Simulation summary

Task: estimate the Boltzmann equation in the hybrid HSE06 result for Hf₂ZrO₃ [P6̄2m, no. 189] (temperature: 300).
Answer: directionally averaged HSE06 κ_L at 300 K 29.0 W m⁻¹ K⁻¹, phonon thermal conductivity κ_ph in the direction where it is lowest, from the Boltzmann equation with HSE06 at 300 K 27.98 W m⁻¹ K⁻¹, lattice thermal conductivity anisotropy ratio κ_max/κ_min at 300 K (BTE, HSE06) 1.11, average fractional linewidth Γ/ω at T = 300 K from the HSE06 phonon BTE 0.58 % and relative weight of the Wigner coherence term in κ_lat at 300 K (BTE with the HSE06 hybrid functional) 0.29 %